r2SCAN+U run on AgFe(CO3)2 in R-3 finished: net magnetic moment = 0.00 μB per atom
r2SCAN run on FePtAu2 in P4mm finished: net magnetic moment = 0.89 μB per atom
r2SCAN+rVV10 run on AcNb6Cl18 in R-3 finished: net magnetic moment = 0.04 μB per atom
r2SCAN run on Ca7CuNb8F48 in P-1 (remark: the magnetic order is undecided) finished: net magnetic moment = 0.11 μB per atom
r2SCAN+rVV10 run on ordered Cs0.5K0.5P in P2_12_12_1 finished: net magnetic moment = 0.00 μB per atom
LDA run on MnIr3Pd in Imm2 (remark: not the ground state) finished: net magnetic moment = 0.18 μB per atom
r2SCAN+U run on CaV4O6 in P21/m finished: net magnetic moment = 0.00 μB per atom
r2SCAN run on VCo5Ga4 in P4/mmm finished: net magnetic moment = 0.00 μB per atom
PBE+D3 run on TmNi2B2C in I4/mmm (remark: 4f moments left out) finished: net magnetic moment = 0.00 μB per atom
HSE06 run on LiMg4V3O12 in I-42d finished: net magnetic moment = 0.00 μB per atom
r2SCAN run on LaCr3Sn in Pmma finished: net magnetic moment = 0.00 μB per atom
r2SCAN run on Zr4Fe3Al16 in P4/mmm finished: net magnetic moment = 0.00 μB per atom